DFT results

Calculations on Na3Li2Cu3Ti4O12 (P-1) with r²SCAN+U yield a magnetic moment per formula unit of 0.00 μB.
Calculations on thallium monofluoride (TlF) (Pbcm) with PBE0 yield a magnetic moment per formula unit of 0.00 μB.
Calculations on RaMn2N2 (Pnma) with r²SCAN yield a magnetic moment per formula unit of 0.00 μB.
Calculations on LiYI4 (P2/m) with r²SCAN yield a magnetic moment per formula unit of 0.00 μB.
With r²SCAN+rVV10, we obtain for BaCa2Br6 (P2_1/c) a magnetic moment per formula unit of 0.00 μB.
With r²SCAN+rVV10, we obtain for Ag2CaSiS4 (I-42m) a magnetic moment per formula unit of 0.00 μB.
With r²SCAN+rVV10, we obtain for magnesium fluoroborate (Mg(BF4)2) (P-3m1) a magnetic moment per formula unit of 0.00 μB.
With r²SCAN, we obtain for Tb4Ga2O9 (P2_1/c) (remark: 4f moments left out) a magnetic moment per formula unit of 0.00 μB.
Calculations on Na2LuBiTe4 (Imma) with r²SCAN+rVV10 yield a magnetic moment per formula unit of 0.00 μB.
With r²SCAN, we obtain for UPtAs2 (P4/nmm) (remark: another spin order may be lower) a magnetic moment per formula unit of 1.87 μB.
With r²SCAN, we obtain for MnPd7P2 (I4/mmm) (remark: the magnetic order is undecided) a magnetic moment per formula unit of 4.67 μB.
With r²SCAN, we obtain for hexagonal Sc3In a magnetic moment per formula unit of 1.9 μB.
With r²SCAN, we obtain for CoRuAu2 (I-4m2) (remark: another spin order may be lower) a magnetic moment per formula unit of 4.21 μB.
Calculations on HgI3 (Pmmn) with r²SCAN+D4 yield a magnetic moment per formula unit of 0.00 μB.
Calculations on Li2MgPb3 (P-3m1) with r²SCAN yield a magnetic moment per formula unit of 0.00 μB.
With r²SCAN, we obtain for ScNbN2 (R3m) a magnetic moment per formula unit of 0.00 μB.
With r²SCAN, we obtain for Zr5Ge2Si (I4/mcm) a magnetic moment per formula unit of 0.00 μB.
Calculations on Zr4Pd2N (Fd-3m) with r²SCAN yield a magnetic moment per formula unit of 0.00 μB.
Calculations on La3MnSi6 (Cmcm) with r²SCAN yield a magnetic moment per formula unit of 0.00 μB.
Calculations on GdMgSn (I4/mmm) with r²SCAN yield a magnetic moment per formula unit of 0.00 μB.
With r²SCAN+rVV10, we obtain for Sr2PoTe4 (Cmmm) a magnetic moment per formula unit of 0.00 μB.
With HSE, we obtain for TaFeNiAl (F-43m) a magnetic moment per formula unit of 2.0 μB.
With r²SCAN+rVV10, we obtain for Mg2TeO5 (C2/c) a magnetic moment per formula unit of 0.00 μB.
With GGA-PBEsol, we obtain for Rb2TlPb3F9 (P31m) a magnetic moment per formula unit of 0.00 μB.
Calculations on Na2CoAlO4 (P2/m) with r²SCANh yield a magnetic moment per formula unit of 0.00 μB.
With AM05, we obtain for Sr2TiFeO6 (Fm-3m) (remark: doubtful; other calculations of this phase find no net moment) a magnetic moment per formula unit of 2.01 μB.
Calculations on La3FeInS7 (P6_3) with GGA-PBEsol (remark: not the ground state) yield a magnetic moment per formula unit of 4.00 μB.
Calculations on MnCoNi2Te8 (C2/m) with r²SCAN (remark: not the ground state) yield a magnetic moment per formula unit of 3.18 μB.
With r²SCAN, we obtain for ScGa2N3 (R3m) a magnetic moment per formula unit of 0.00 μB.
Calculations on Ca3Zr2Ta2O12 (R3) with HSE yield a magnetic moment per formula unit of 0.00 μB.
Calculations on NaBaSr2CuSc2O5Te2 (Cmme) with r²SCAN yield a magnetic moment per formula unit of 0.00 μB.
Calculations on Ni4Co2PdSe12 (C2/m) with r²SCAN+rVV10 yield a magnetic moment per formula unit of 0.00 μB.